First-principles data

Calculations on tetragonal Pt₃Mo (space group P4/mmm) with r2SCAN yield an ε2 at 0.5 eV excluding the intraband (Drude) term of 91, an ε2 at 0.75 eV excluding the intraband (Drude) term of 62, an ε2 at 1 eV excluding the intraband (Drude) term of 51, an ε2 at 1.25 eV excluding the intraband (Drude) term of 49, an ε2 at 1.5 eV excluding the intraband (Drude) term of 38 and an ε2 at 2 eV excluding the intraband (Drude) term of 30.